Calculated properties

At the r²SCAN+rVV10 level, RhSb3S8 in R-3m, No. 166 (at 300 K) shows a median mean free path Λ of thermal energy carriers of 46 nm, a median velocity of the phonons responsible for heat conduction of 2.5 km s⁻¹ and a median heat-carrier lifetime of 14 ps.
According to r²SCAN+rVV10, Pm-3n Nb3Te(110) on Fd-3m La2Hf2O7(110) (remark: this method failed a lab check: work of separation) has an ideal work of separation (W_sep) of 1.47 J/m².